First-principles data

With DFT-r2SCAN, we obtain for a neutral Zn vacancy in Ir5ZnIn2B2 (P4/mbm) (Zn-rich) a defect formation energy without geometry optimisation of 1.82 eV.